First-principles data

r2SCAN+U predicts that PmMo3(BO3)4 (space group R32, no. 155) has a total magnetic moment μ_tot excluding 4f electrons of 0.00 μB per formula unit.